DFT results

r²SCAN run on Pd3Pt2Zn intermetallic [Cmmm] finished: N_4d(EF) of Pd in states/(eV·Pd atom) = 0.90, N_5d(EF) of Pt in states/(eV·Pt atom) = 0.99, N_3d(EF) of Zn in states/(eV·Zn atom) = 0.009
r²SCAN run on titanium niobium molybdenum boride (Ti3Nb2MoB4) [Amm2] finished: N_3d(EF) of Ti in states/(eV·Ti atom) = 0.99, N_4d(EF) of Nb in states/(eV·Nb atom) = 0.60, N_4d(EF) of Mo in states/(eV·Mo atom) = 0.46, N_2p(EF) of B in states/(eV·B atom) = 0.11
r²SCAN run on Ba2SrCaPd intermetallic [P4/mmm] finished: N_5d(EF) of Ba in states/(eV·Ba atom) = 0.87, N_4d(EF) of Sr in states/(eV·Sr atom) = 0.90, N_3d(EF) of Ca in states/(eV·Ca atom) = 0.30, N_4d(EF) of Pd in states/(eV·Pd atom) = 0.046
r²SCAN run on vanadium phosphide (V3P) [P4_2/n] finished: N_3d(EF) of V in states/(eV·V atom) = 0.78, N_3p(EF) of P in states/(eV·P atom) = 0.053
r2SCAN+rVV10 run on yttrium tin selenide (YSn2Se4) [Cmcm] finished: N_4d(EF) of Y in states/(eV·Y atom) = 0.22, N_5s(EF) of Sn in states/(eV·Sn atom) = 0.33, N_5p(EF) of Sn in states/(eV·Sn atom) = 0.099, N_4p(EF) of Se in states/(eV·Se atom) = 0.32
r²SCAN run on calcium gold phosphide (Ca2Au3P) [Pmm2] finished: N_3d(EF) of Ca in states/(eV·Ca atom) = 0.27, N_5d(EF) of Au in states/(eV·Au atom) = 0.069, N_3p(EF) of P in states/(eV·P atom) = 0.47
r²SCAN run on SrIrIn6 [P4/mmm] finished: N_4d(EF) of Sr in states/(eV·Sr atom) = 0.26, N_5d(EF) of Ir in states/(eV·Ir atom) = 0.34, N_5s(EF) of In in states/(eV·In atom) = 0.041, N_5p(EF) of In in states/(eV·In atom) = 0.27
r²SCAN run on Sc4Pd5Cu intermetallic [P4/mmm] finished: N_3d(EF) of Sc in states/(eV·Sc atom) = 0.65, N_4d(EF) of Pd in states/(eV·Pd atom) = 0.21, N_3d(EF) of Cu in states/(eV·Cu atom) = 0.076
r²SCAN run on Ni2Bi3Te [C2/m] finished: N_3d(EF) of Ni in states/(eV·Ni atom) = 0.40, N_6s(EF) of Bi in states/(eV·Bi atom) = 0.023, N_6p(EF) of Bi in states/(eV·Bi atom) = 0.32, N_5s(EF) of Te in states/(eV·Te atom) = 0.024, N_5p(EF) of Te in states/(eV·Te atom) = 0.31
r²SCAN run on magnesium manganese iridium boride (Mg2MnIr5B2) [P4/mbm] finished: N_3d(EF) of Mn in states/(eV·Mn atom) = 0.41, N_5d(EF) of Ir in states/(eV·Ir atom) = 0.30, N_2p(EF) of B in states/(eV·B atom) = 0.18
r²SCAN run on MnAu2Zn2 intermetallic [C2/m] finished: N_3d(EF) of Mn in states/(eV·Mn atom) = 0.26, N_5d(EF) of Au in states/(eV·Au atom) = 0.040, N_3d(EF) of Zn in states/(eV·Zn atom) = 0.004
r²SCAN run on zirconium cobalt germanide (Zr4Co7Ge6) [Im-3m] finished: N_4d(EF) of Zr in states/(eV·Zr atom) = 0.45, N_3d(EF) of Co in states/(eV·Co atom) = 0.58, N_4s(EF) of Ge in states/(eV·Ge atom) = 0.014, N_4p(EF) of Ge in states/(eV·Ge atom) = 0.11